Computed values

* WPt2 (I4/mmm): DFT (r2SCAN) PDOS(EF) of tungsten 5d orbitals per eV per atom of W 0.77, PDOS(EF) of platinum 5d orbitals per eV per atom of Pt 0.44
* Tl4Nb2S11 (P-1): PBE+D3 (remark: D3 may have made this false) enthalpy of formation -0.6 eV atom⁻¹